Computed values

| compound | space group | theory | calculated E_gap with SO coupling [eV] |
|---|---|---|---|
| Al2 Li2 Pd1 Pt1 Sc2 | P-4m2 | r²SCAN | 0.00 |